Mo2WGe2 (P4/mbm) was studied in r2SCAN+SOC, where its cell volume equals 151.9 Å³ and its number of atoms in the cell equals 10.